Simulation summary

crystal, space group, functional, result
CoNi, C2/m, DFT (r2SCAN), occupation n_3d per Co atom 7.7; Co 3d-band center vs. E_F (occupied states) -3.04 eV; occupation n_3d per Ni atom 8.8; Ni 3d-band center vs. E_F (occupied states) -2.44 eV
NiAs-type lanthanum monoiodide, -, r2SCAN+rVV10, occupation n_5d per La atom 2.5; La 5d-band center vs. E_F (occupied states) -2.16 eV; La 4f-band center vs. E_F (occupied states) -2.19 eV; occupation n_5p per I atom 5.0; I 5p-band center vs. E_F (occupied states) -5.28 eV
La2In3Si, Pmm2, DFT (r2SCAN), occupation n_5d per La atom 2.1; La 5d-band center vs. E_F (occupied states) -1.80 eV; occupation n_4f per La atom 0.1; La 4f-band center vs. E_F (occupied states) -1.52 eV; occupation n_5s per In atom 1.0; In 5s-band center vs. E_F (occupied states) -6.41 eV
Nb9PdAs7, P-6, DFT (r2SCAN), occupation n_4p per As atom 3.5; As 4p-band center vs. E_F (occupied states) -4.50 eV
Y6Al2CO, Fm-3m, DFT (r2SCAN), occupation n_2p per O atom 4.9; O 2p-band center vs. E_F (occupied states) -6.27 eV
NiPd4Au2, Cmmm, DFT (r2SCAN), occupation n_3d per Ni atom 8.7; Ni 3d-band center vs. E_F (occupied states) -2.18 eV; occupation n_4d per Pd atom 9.3; Pd 4d-band center vs. E_F (occupied states) -2.54 eV; occupation n_5d per Au atom 9.7; Au 5d-band center vs. E_F (occupied states) -4.00 eV
CuZrS3, P2_1/m, DFT (r2SCAN), occupation n_3d per Cu atom 9.5; mean energy of the filled copper 3d states measured from the valence band edge -2.84 eV; occupation n_4d per Zr atom 2.6; occupation n_3p per S atom 4.7; mean energy of the filled sulfur 3p states measured from the valence band edge -3.24 eV
C8H22I6N2, P-1, r2SCAN+rVV10, occupation n_2p per C atom 3.1; mean energy of the filled carbon 2p states measured from the valence band edge -4.56 eV; occupation n_1s per H atom 0.7; mean energy of the filled hydrogen 1s states measured from the valence band edge -5.48 eV; occupation n_2p per N atom 3.8; mean energy of the filled nitrogen 2p states measured from the valence band edge -8.49 eV
VRh2Ir, Cmcm, DFT (r2SCAN), occupation n_3d per V atom 3.8; V 3d-band center vs. E_F (occupied states) -2.33 eV; occupation n_4d per Rh atom 8.2; Rh 4d-band center vs. E_F (occupied states) -3.35 eV; occupation n_5d per Ir atom 7.8; Ir 5d-band center vs. E_F (occupied states) -3.62 eV
Ti4NbZn3, Pmmm, DFT (r2SCAN), occupation n_3d per Ti atom 3.1; Ti 3d-band center vs. E_F (occupied states) -1.34 eV; occupation n_4d per Nb atom 4.6; Nb 4d-band center vs. E_F (occupied states) -1.64 eV; occupation n_3d per Zn atom 9.9; Zn 3d-band center vs. E_F (occupied states) -7.22 eV
LaCeAg2O2Se2, P4mm, DFT (r2SCAN), occupation n_4p per Se atom 4.8; mean energy of the filled selenium 4p states measured from the valence band edge -3.86 eV
CaSn2F6, P-1, r2SCAN+rVV10, occupation n_5s per Sn atom 1.6; mean energy of the filled tin 5s states measured from the valence band edge -3.37 eV; occupation n_5p per Sn atom 1.0; mean energy of the filled tin 5p states measured from the valence band edge -3.39 eV; occupation n_2p per F atom 5.7; mean energy of the filled fluorine 2p states measured from the valence band edge -4.07 eV